Calculated properties

Task: estimate the r2SCAN result for Al$_2$Mn$_3$Sc$_2$B$_3$ in C2/m.
Answer: formation energy per atom -0.37 eV per atom